Simulation summary

We ran r²SCAN on HfTiFeIr (F-43m) and found that its volume-normalised absorption cross-section of a small spherical particle in water over 400–700 nm is 13 μm²/μm³ and its volume-normalised absorption cross-section of a small spherical particle in water over 700–1350 nm is 4.3 μm²/μm³.
When the (11-22) face of AlB2-type TiU2 is calculated with r²SCAN, the E_surf is 2.1 J m-2.
When AlGaSe3 (#36) (+2.4% biaxial strain in the (010) plane, other dimensions held) is calculated with DFT-LDA, the calculated Eg^dir is 1.276 eV.
We ran PET-OMAD-S (machine-learned potential) on Li2GeMoN4 (I-4) (-1% biaxial strain in the (001) plane) (remark: without LO-TO splitting) and found that its top zone-centre optical mode is 904 1/cm.
When GaRhTi2 (#65) is calculated with r²SCAN, the real permittivity ε′ at 633 nm is 2.3 and the imaginary relative permittivity (2nk) at 633 nm is 26.
We ran r2SCAN+rVV10 on the NbP(001) (I4_1md)/TiC(100) (Fm-3m) interface and found that its shortest nearest-neighbour distance across the interface is 2.14 Å.
We ran r2SCAN and r2SCAN+rVV10 on zirconium oxydifluoride (#29) and found that its ε(0) is 13.
When the (201) face of Li8MnCrP4O8 (#81) is calculated with r²SCAN (remark: perhaps lowered by a distortion), the E_surf is 1.0 J m-2.
We ran r²SCAN on CoIrGe2 (Pmn21) and found that its mean atomic volume is 14 Å³/atom.
We ran r²SCAN on glassy Si0.69Al0.25La0.06O0.651N0.796 (remark: a learned potential made the glass) and found that its low-frequency dielectric constant is 9.397.
We ran TASK on FeTeCl7 (#1) and found that its largest atomic spin magnetic moment is 4.027 μB.
We ran GGA-PBEsol on Co3Nb (#139) and found that its formation enthalpy is -0.1 eV/atom. As measured, Co3Nb (phase not stated) has a formation enthalpy of -14.1 kcal/mol, or -0.153 eV/atom (298 K).
We ran r²SCAN on K2Mg(H2P2O7)2·2H2O (#2) and found that its 45 component of the elastic stiffness tensor in Voigt notation is -0.1 GPa, its 46 component of the elastic stiffness tensor in Voigt notation is 0.2 GPa and its 56 component of the elastic stiffness tensor in Voigt notation is 1.6 GPa.
We ran r²SCAN on SnRb3F7 (#8) and found that its formation enthalpy is -2.9 eV/atom.
We ran r²SCAN on Au2AgMg2 (#127) and found that its partial DOS of Ag 4d states at EF per eV and Ag atom is 0.033 and its partial DOS of Au 5d states at EF per eV and Au atom is 0.041.
We ran r2SCAN+rVV10 on Cu4ZrTe4 (I-42m) and found that its average Bader charge of Cu is 0.14 e, its average Bader charge of Zr is 1.62 e and its average Bader charge of Te is -0.54 e.
When Pt6Ni5Ge (#71) is calculated with r²SCAN, the magnitude of the Pt spin magnetic moment with spin-orbit coupling is 0.27 μB and the net spin magnetic moment including spin–orbit interaction is 5.74 μB per formula unit.
When valence-band holes in SrP3 (#12) is calculated with r2SCAN + SOC (remark: The undoped crystal's own electrons and holes change the coefficient by 10 μV/K or more up to 10¹⁸ per cm³ at 600 K and up to 10¹⁹ at 900 K, and the second set's often at heavier doping and lower temperature too. Those values, of which some even have their sign reversed, hang on the gap, and on giving electrons and holes the same relaxation time. r2SCAN usually makes a gap too narrow. HSE06 gives these bands a gap of 0.96 eV), the Seebeck coefficient S at room temperature and doping concentration 1e+18 cm⁻³ is 569 uV/K, the Seebeck coefficient S at room temperature and doping concentration 1e+19 cm⁻³ is 372 uV/K, the Seebeck coefficient S at room temperature and doping concentration 1e+20 cm⁻³ is 180 uV/K and the Seebeck coefficient S at room temperature and doping concentration 1e+21 cm⁻³ is 31 uV/K.
When Sc4Sb2AsTe (Cmmm) is calculated with HSE, the formation enthalpy is -1.3 eV/atom.
When the 99Ru Mössbauer resonance in RuC4O4F6 (#2) is calculated with r2SCAN+rVV10, the Ru Mössbauer isomer shift with respect to ruthenium metal is -0.57 mm/s, the Ru quadrupole interaction eQV_zz is 1.20 mm/s, the ruthenium electric field gradient (Vzz) is 15.5 ×10²¹ V/m² and the (Vxx − Vyy)/Vzz at the Ru site is 0.33.
When NpNa3Ge2Te6 (#12) is calculated with r2SCAN+rVV10, the mean Na Bader volume is 10.1 Å3, the mean Np Bader volume is 22.1 Å3, the mean Ge Bader volume is 19.5 Å3 and the mean Te Bader volume is 44.0 Å3.
When IrCoCrMo (#47) is calculated with r²SCAN, the calculated energy gap including spin-orbit interaction is 0.00 eV.
When Pt3RhNi2 (#123) is calculated with r²SCAN, the magnitude of the Ni spin magnetic moment with spin-orbit coupling is 0.96 μB, the magnitude of the Rh spin magnetic moment with spin-orbit coupling is 0.99 μB, the magnitude of the Pt spin magnetic moment with spin-orbit coupling is 0.42 μB and the net spin magnetic moment including spin–orbit interaction is 3.98 μB per formula unit.
We ran r²SCAN on AlPt4Sc2Si (#38) and found that its ρλ along the worst axis is 48.3 ×10⁻¹⁶ Ω m².
We ran a learned potential on glassy Si0.86Ta0.14O1.455N0.41 and found that its density is 3.204 g/cm³, its atomic density is 70.437 atoms/nm³ and its ⟨CN_cation⟩ is 4.116.
We ran r2SCAN+U on Sr2TiNbO6 (C2/m) and found that its net spin moment is 0.0 μ_B/atom.
We ran r²SCAN on CuCa2P (#38) and found that its 44 component of the elastic stiffness tensor in Voigt notation is 28.5 GPa, its 55 component of the elastic stiffness tensor in Voigt notation is 44.7 GPa and its 66 component of the elastic stiffness tensor in Voigt notation is 40.8 GPa.
We ran Boltzmann equation in r2SCAN, with U's mass set to 53.9 on Sc2UO6 (P-31m) (temperature: 300, mass of: U, mass: 53.9) and found that its average lattice thermal conductivity at room temperature (BTE, r2SCAN) with the atomic mass of one element changed is 12.48 W/m·K, its lattice thermal conductivity along the most conductive direction at room temperature (BTE, r2SCAN, atomic mass of one element changed) is 12.92 W/m·K, its lowest directional κL at room temperature (r2SCAN, phonon BTE, mass of one element altered) is 12.27 W/m·K, its ratio of κph along the most conductive direction to that along the least conductive at room temperature with one element assigned a different mass (Boltzmann transport, r²SCAN meta-GGA) is 1.05, its r2SCAN BTE isotope-pure κph at room temperature, averaged over directions, with one element assigned a different mass is 12.50 W/m·K and its mean relative phonon linewidth at room temperature (BTE, r2SCAN, one element's mass changed) is 1.56 %.
We ran r2SCAN+rVV10 on SnPtSe4 (#10) and found that its ω_max is 236 1/cm, its zone-center wavenumber νLO of the highest longitudinal mode is 235 1/cm, its phonon band centre is 155 1/cm, its Debye temperature from the mean phonon frequency is 297 K, its maximum phonon gap width Δω_max is 0 1/cm and its zero-point energy correction is 28.7 meV per atom.
When IrSe2 (Pnma) is calculated with HSE, the calculated energy gap including spin-orbit interaction is 0.00 eV. As measured, IrSe2 (orthorhombic, Pnma) has an optical gap of 1.0 eV (polycrystal, p-type, approximate value).
We ran r²SCAN on iridium(IV) oxide (#136) and found that its pressure derivative of the highest mode frequency is 5.4 cm-1/GPa, its γi of the highest-frequency mode is 2.09, its lowest mode Grüneisen parameter γi, excluding modes below 50 cm-1 is -3.27 and its K0 is 292 GPa.
We ran r²SCAN on Sn3Pd (#64) and found that its 11 component of the elastic stiffness tensor in Voigt notation is 100 GPa, its 12 component of the elastic stiffness tensor in Voigt notation is 42.6 GPa, its 13 component of the elastic stiffness tensor in Voigt notation is 49.7 GPa, its 22 component of the elastic stiffness tensor in Voigt notation is 133 GPa, its 23 component of the elastic stiffness tensor in Voigt notation is 56.2 GPa and its 33 component of the elastic stiffness tensor in Voigt notation is 132 GPa.